Simulation summary

compound; space group; case; functional; result
Cs2LiLuCl6; Fm-3m; -; HSE06; theoretical band gap 6.7 eV
NaCl-type CsF; -; P = 2 GPa; GW (G₀W₀@PBE); theoretical minimum vertical band gap 8.369 eV
CoGeWO6; P4_2nm; -; r2SCAN+U; volume per atom 10 A^3/atom
Sc2InN3; Immm; -; PBE; static relative permittivity 49